Task: estimate the r²SCAN result for TbCo2Ge2 in I4/mmm.
Answer: permittivity at 633 nm (ε1) 2.3 and permittivity at 633 nm (ε2) 14

Task: estimate the r2SCAN+rVV10 result for ClF<sub>3</sub> in Pnma.
Answer: field gradient Vzz (Cl) -73.9 ×10²¹ V/m², field gradient's asymmetry (Cl) 0.07, quadrupole coupling size (Cl) 146 MHz and highest NQR line (Cl) 73.1 MHz

Q: What does rev-vdW-DF2 give for beta-HPd?
A: The isotropic shear modulus is 38.8 GPa, the isotropic Young's modulus is 109 GPa, the isotropic Poisson's ratio is 0.402, the elastic constant C11 is 211 GPa, the elastic constant C12 is 171 GPa and the elastic constant C13 is 171 GPa.

Q: What does r²SCAN give for rubidium nitride (RbN<sub>3</sub>) in R-3m?
A: The calculated smallest direct gap is 4.745 eV.

Task: estimate the r2SCAN+rVV10 result for LaRu<sub>2</sub> (111)/NaCl (100), coincidence cell 2 (remark: this method failed a lab check: work of separation).
Answer: work of separation 0.484 J/m²

Q: What does r2SCAN+rVV10 give for CsTi3Bi5 in P6/mmm?
A: The colour CIELAB (L*) is 69, the colour CIELAB (a*) is -5, the colour CIELAB (b*) is 1 and the colour CIELAB (C*) is 5.

Task: estimate the r2SCAN+rVV10 result for Br<sub>2</sub>NbO in C2 (T = 300 K).
Answer: median free path (heat carriers) 23 nm, median speed (heat carriers) 3.0 km/s and median lifetime (heat carriers) 8.8 ps

Task: estimate the r2SCAN+rVV10 result for R-3m Bi(0001) on Pnma CaTiO3(010) (remark: this method failed a lab check: work of separation).
Answer: work of separation 0.39 J/m²

Q: What does r2SCAN+U+rVV10 give for CsSrTiI6 in P1?
A: The energy of formation is -1.4 eV/atom.

Task: estimate the r²SCAN result for Ag as a dilute alloying solute in nickel germanide (Ni<sub>2</sub>Ge) in Pnma (remark: it replaces Ge).
Answer: heat of solution at saturation 1.11 eV and change of volume 3.7 Å³ per solute atom

Q: What does r²SCAN give for Zr8Co3Au in C222?
A: The resistivity times mean free path along worst axis is 23.3 ×10⁻¹⁶ Ω m² and the spin polarisation of current is -7 %.

Task: estimate the r²SCAN result for BaMgPt2Zn in I-4m2.
Answer: states at the Fermi level per eV per atom of its element (Ba 5d) 0.41, states at the Fermi level per eV per atom of its element (Pt 5d) 0.18 and states at the Fermi level per eV per atom of its element (Zn 3d) 0.007